AlRu3Ti4 (space group Pmmm) / PBEsol / volume of the unit cell (8 atoms) 115.5 Å³
HgIn (space group R-3m) / PBEsol / cell volume (hexagonal axes, Z = 3) 146.5 Å³